CeIn2 (space group Imma); r2SCAN meta-GGA; states at the Fermi level per eV per atom of its element (Ce 5d) 0.68; states at the Fermi level per eV per atom of its element (Ce 4f) 0.27; states at the Fermi level per eV per atom of its element (In 5s) 0.033; states at the Fermi level per eV per atom of its element (In 5p) 0.19
Cs6F5H (space group C2/m); r2SCAN+rVV10; electron mass (at 3° from a) 0.64 m_e; electron mass (across that direction) 0.65 m_e
PbTi3 (space group Cmcm); HISS; volume 18.0 Å³/atom
Al2NP (space group Pmc21), -1% (010) biaxial strain; DFT (PBEsol); lowest optical phonon at the zone centre (negative if imaginary) 130.9 cm⁻¹; mean lattice thermal conductivity at 300 K 51.93 W/(m K); mean lattice thermal conductivity at 300 K with a single isotope of each element 51.94 W/(m K)